Computed values

[a dielectric-dependent hybrid with spin–orbit coupling] BaZrO3/SrZrO3 on BaZrO3(001): valence-band edge of BaZrO3 above that of SrZrO3 = 0.185 eV, calculated bandgap of BaZrO3 = 5.163 eV, calculated bandgap of SrZrO3 = 5.772 eV
[r²SCAN] Al1 Bi1 C2 Ti4 (P-6m2, #187): partial DOS of Ti 3d states at EF per eV and Ti atom = 0.61, partial DOS of Al 3p states at EF per eV and Al atom = 0.15, partial DOS of C 2p states at EF per eV and C atom = 0.039, partial DOS of Bi 6s states at EF per eV and Bi atom = 0.024, partial DOS of Bi 6p states at EF per eV and Bi atom = 0.29